1. MgGa₂SiO₆ (Aem2): r2SCAN total magnetic moment 0.00 μB/formula unit
2. Sn₂Te₃ (R3̄m): r²SCAN+rVV10 total magnetic moment 0.00 μB/formula unit
3. CsPbAsO₄ (Pnma): HSEsol total magnetic moment 0.00 μB/formula unit
4. Cu₂CdSnO₄ (P3̄m1): LDA total magnetic moment 0.00 μB/formula unit
5. ZrRu₂O₇ (C2/c): r²SCAN+rVV10 total magnetic moment 0.00 μB/formula unit
6. Mn(OH)Cl (Pnma): r²SCAN+U+rVV10 total magnetic moment 0.00 μB/formula unit
7. NaCl (sodium chloride) (P6₃/mmc): r2SCAN total magnetic moment 0.00 μB/formula unit
8. NaFeF3 (Pnma): PBEsol (remark: other calculations of this phase find no net moment) total magnetic moment 4.0 μB/formula unit
9. LaScSe3 (Cmcm): r2SCAN total magnetic moment 0.00 μB/formula unit
10. LiSn₄S₈ (F4̄3m): r2SCAN total magnetic moment 0.00 μB/formula unit
11. Co2PtCu2 (Pmma): r2SCAN (remark: the magnetic order is undecided) total magnetic moment 3.89 μB/formula unit
12. Ba16W7PoO40 (Cm): HSE06 total magnetic moment 0.00 μB/formula unit
13. MnPd₆Au₂ (P1̄): r2SCAN total magnetic moment 0.00 μB/formula unit
14. YAl₁₅N₁₆ (P4̄2m): r2SCAN total magnetic moment 0.00 μB/formula unit
15. ICl (iodine monochloride) (P2₁/c): HSEsol total magnetic moment 0.00 μB/formula unit
16. LiSm₂FeO₆ (P2₁/c): r²SCAN+U (remark: 4f moments left out) total magnetic moment 0.00 μB/formula unit